{"compound": "Ce3Pd3Bi4", "space_group": "I-43d", "method": "B3LYP", "spin moment of Ce [μB]": 1.03}